Simulation summary

formula; symmetry; case; method; result; observed
PtI3Cl; #2; -; r2SCAN+rVV10; "mass density 6.27 g/cm^3; formation energy ΔE_cp relative to the most competing phases 26 meV/atom; atomisation energy per atom 2.64 eV atom⁻¹"; -
FePS4; #12; -; r2SCAN linear response; Curie-Weiss temperature from linear response -544 K; -
Cs3NiO2(O2); #1; -; r2SCAN+U; heat of formation -1.16 eV atom⁻¹; -
TiO2; Imma; under +3% of biaxial strain in the (100) plane; PBEsol; "computed largest spacing between adjacent energy levels near the Fermi level 2.211 eV; computed E_LUMO − E_HOMO 2.211 eV"; unstrained TiO2 (phase not stated): band gap = 3.0 eV (bulk)